DFT results

Formula; Symmetry; Theory; Remark; Result
vacancy-ordered double perovskite Cs2TeCl6; -; r2SCAN+rVV10; -; "volume of the conventional unit cell 1114 Å³; number of formula units Z 4"
monoclinic Hg6S3SeTe2; C2/m, monoclinic; r2SCAN; -; "volume of the conventional unit cell 579.1 Å³; number of formula units Z 2; volume per atom 24.13 Å³"
hexagonal NbCl5; P6_3/mmc, hexagonal; HSE06+D3; doubtful: two programs disagree under rev-vdW-DF2; "volume of the conventional unit cell 390.3 Å³; number of atoms in the cell 12"
orthorhombic Mn3AgZn2; Cmmm, orthorhombic; MACE-MPA-0 (machine-learned potential); -; "volume of the conventional unit cell 177.1 Å³; number of atoms in the cell 12; volume per atom 14.75 Å³"
trigonal YInW2O8; P-3m1, trigonal; PBEsol; -; volume of the conventional unit cell (12 atoms) 229.0 Å³
orthorhombic Hf2Be2PbTe2; Cmmm, orthorhombic; r2SCAN+rVV10; -; volume of the conventional unit cell (14 atoms) 285.3 Å³
tetragonal Na3Mn2F7; I4/mmm, tetragonal; PBE+U; -; "volume of the conventional unit cell (Z = 2) 356.9 Å³; volume per atom 14.87 Å³"
rhombohedral SnC; R3m, rhombohedral; r2SCAN; -; "volume of the conventional unit cell (hexagonal axes) 2796 Å³; number of atoms in the cell 174"
hexagonal GaAlSe2; P-6m2, hexagonal; SCAN+rVV10; -; "volume of the conventional unit cell 199.4 Å³; number of formula units Z 2; volume per atom 24.92 Å³"
Sc2Zr8O19; P-4m2; r2SCAN; -; "volume of the conventional unit cell (Z = 1) 329.7 Å³; volume per atom 11.37 Å³"
cubic YRhPtZn; F-43m, cubic; HSE06; -; "volume of the conventional unit cell (16 atoms) 273.0 Å³; volume per atom 17.06 Å³"
orthorhombic Ru3Si2B2; Cmmm, orthorhombic; HSE06; -; "volume of the conventional unit cell 150.0 Å³; number of atoms in the cell 14"
monoclinic AlGaS2Se; Cm, monoclinic; PBEsol; -; "volume of the conventional unit cell 223.6 Å³; number of formula units Z 2"
rhombohedral MgAl2GeO6; R3, rhombohedral; PBEsol; -; "volume of the conventional unit cell (hexagonal axes) 273.2 Å³; number of atoms in the cell 30; volume per atom 9.105 Å³"
orthorhombic PtSnTe; Pca2_1, orthorhombic; r2SCAN; -; volume of the conventional unit cell (Z = 4) 280.6 Å³
orthorhombic TiOCl; Pmmn, orthorhombic; rev-vdW-DF2; -; volume of the conventional unit cell (6 atoms) 96.84 Å³
orthorhombic Y3MnC3; Cmcm, orthorhombic; r2SCAN; -; volume of the conventional unit cell (28 atoms) 446.9 Å³
orthorhombic SiTe; Cmc2_1, orthorhombic; r2SCAN+D4; -; "volume of the conventional unit cell 231.7 Å³; number of formula units Z 4"
orthorhombic HfV5; Cmmm, orthorhombic; WC; -; volume of the conventional unit cell (12 atoms) 174.0 Å³
orthorhombic Mg3Er2Co2; Pnma, orthorhombic; PBE; -; "volume of the conventional unit cell 560.0 Å³; number of formula units Z 4; volume per atom 20.00 Å³"
monoclinic LiSrBO3; P2_1/c, monoclinic; optB86b-vdW; -; "volume of the conventional unit cell (Z = 4) 280.6 Å³; volume per atom 11.69 Å³"
cubic TiNi2Au; Fm-3m, cubic; EAM (force field); -; volume of the conventional unit cell (Z = 4) 226.8 Å³
orthorhombic NaCuThSe3; Cmcm, orthorhombic; r2SCAN+rVV10; -; volume of the conventional unit cell (24 atoms) 594.7 Å³
tetragonal Cs2NbHO3; I4mm, tetragonal; r2SCAN; -; "volume of the conventional unit cell (Z = 2) 258.3 Å³; volume per atom 18.45 Å³"